First-principles data

Sc3ZnO (space group Pm-3m, no. 221)
functional: HSE06
unit cell volume: 82.53 Å³
number of atoms in the cell: 5
volume per atom: 16.51 Å³

Bi2S3 (space group P2_1/m, no. 11)
functional: PET-OMat-S+D3(BJ) (machine-learned potential)
unit cell volume (10 atoms): 272.2 Å³

B3N2As (space group I-4m2, no. 119)
functional: PBEsol
unit cell volume (12 atoms): 97.13 Å³

RbFe2F6 (space group Imma, no. 74)
functional: r2SCAN+U
unit cell volume: 563.4 Å³
number of formula units Z: 4